First-principles data

We ran r²SCAN on VTiSiC3 [P3m1] and found that its cell volume V (Z = 1) is 69.49 Å³.

We ran r²SCAN on ZrNbC2 [P-3m1] and found that its unit cell volume is 145.3 Å³ and its number of formula units Z is 3.

When YSc2In2N5 [Cmmm] is calculated with r²SCAN, the volume of the unit cell (Z = 4) is 506.7 Å³ and the volume per atom is 12.67 Å³.

We ran r2SCAN+rVV10 on MgAl2Se4 [P2] and found that its unit-cell volume is 163.5 Å³, its number of formula units Z is 1 and its volume per atom is 23.36 Å³.

When Lu2UZrO8 [I-4] is calculated with HSE, the unit cell volume is 284.6 Å³ and the number of formula units Z is 2.

We ran GGA-PBEsol on CrTiCN [P4mm] and found that its unit cell volume is 71.87 Å³, its number of atoms in the cell is 8 and its volume per atom is 8.983 Å³.

We ran GGA-PBE on beryllium silicate [I-4] and found that its unit cell volume (Z = 2) is 122.6 Å³.

We ran PET-OMat-S (machine-learned potential) on VTi2MoSi8 [P4/mmm] and found that its cell volume is 165.1 Å³ and its number of formula units Z is 1.

We ran GGA-PBEsol on NaBi2TaO6 [R3] and found that its unit cell volume (hexagonal axes) is 427.4 Å³, its number of formula units Z is 3 and its volume per atom is 14.25 Å³.

We ran GGA-PBE on MgCdTe2 [R3m] and found that its conventional cell volume (hexagonal axes, 12 atoms) is 421.2 Å³.

We ran SevenNet-l3i5 (machine-learned potential) on SnGeHfSiO8 [Imm2] and found that its volume of the conventional unit cell is 257.3 Å³, its number of atoms in the cell is 24 and its volume per atom is 10.72 Å³.

We ran rVV10 on hexagonal erbium disilicide and found that its cell volume is 57.06 Å³ and its number of formula units Z is 1.

We ran AM05 on CsAlS2 [C2/c] and found that its cell volume is 508.2 Å³ and its number of formula units Z is 4.

When Rb4IBr3F4 [Amm2] is calculated with HSE, the volume of the unit cell is 687.0 Å³, the number of formula units Z is 2 and the volume per atom is 28.63 Å³.

When Y5NiSe4 [I4/m] is calculated with HISS, the conventional cell volume is 472.5 Å³ and the number of atoms in the cell is 20.

When Ir2CuAl [P4/mmm] is calculated with LAK, the unit-cell volume (Z = 1) is 53.84 Å³.

We ran r²SCAN on AgZn [P4/mmm] and found that its unit cell volume is 30.97 Å³, its number of formula units Z is 1 and its volume per atom is 15.49 Å³.

We ran mBEEF on rocksalt cadmium sulfide and found that its unit-cell volume is 165.2 Å³ and its number of atoms in the cell is 8.

We ran MACE-MPA-0 (machine-learned potential) on gallium antimonide [P42/mnm] and found that its cell volume V (8 atoms) is 253.9 Å³ and its volume per atom is 31.73 Å³.

We ran GGA-PBEsol on InMoN2 [P3m1] and found that its unit cell volume (Z = 3) is 153.5 Å³ and its volume per atom is 12.79 Å³.

When vanadyl molybdate [Cm] is calculated with r²SCAN, the conventional cell volume is 166.3 Å³ and the number of atoms in the cell is 14.

We ran r²SCAN on TaIr3B4 [P63/m] and found that its cell volume V (Z = 2) is 170.7 Å³.

We ran r2SCANh on CsWN2 [Fd-3m] and found that its unit-cell volume is 658.9 Å³ and its number of formula units Z is 8.

When Na2MnTeO6 [P-31c] is calculated with r2SCAN+U, the volume of the conventional unit cell (Z = 2) is 238.0 Å³.